tetragonal PtRhNiAl3 (P4mm, tetragonal) | PBE | cell volume 80.82 Å³ | number of formula units Z 1
tetragonal Zn2AsBr (I-42d, tetragonal) | r²SCAN+D3(BJ) | volume of the unit cell 390.7 Å³ | number of formula units Z 4
tetragonal Ag2CuTaTe4 (P-42m, tetragonal) | r²SCAN+rVV10 | unit cell volume 237.5 Å³ | number of atoms in the cell 8 | volume per atom 29.69 Å³
tetragonal HfMgTi2As2 (I4mm, tetragonal) | SevenNet-0 (machine-learned potential) | cell volume (12 atoms) 205.9 Å³
Na4TiO4 (P-1) | PBEsol | conventional cell volume (Z = 2) 252.6 Å³
orthorhombic FeInO3 (Pnma, orthorhombic) | r2SCAN | volume of the unit cell 215.6 Å³ | number of formula units Z 4
rhombohedral GeBr3 (R-3, rhombohedral) | LDA | conventional cell volume (hexagonal axes) 750.3 Å³ | number of atoms in the cell 24
monoclinic Ag2Au2In (C2/c, monoclinic) | r2SCAN | unit cell volume (Z = 4) 363.4 Å³
tetragonal NaBaAgVSe4 (I-4, tetragonal) | r2SCAN | conventional cell volume (16 atoms) 439.8 Å³ | volume per atom 27.49 Å³
triclinic Cs2H2SSe (P-1, triclinic) | PBEsol | conventional cell volume (12 atoms) 368.1 Å³
orthorhombic CdZn2S2Se (Imm2, orthorhombic) | optB88-vdW | volume of the conventional unit cell 278.1 Å³ | number of atoms in the cell 12 | volume per atom 23.17 Å³
rhombohedral Tm2Fe17C3 (R-3m, rhombohedral) | r2SCAN | volume of the conventional unit cell (hexagonal axes) 813.1 Å³ | number of formula units Z 3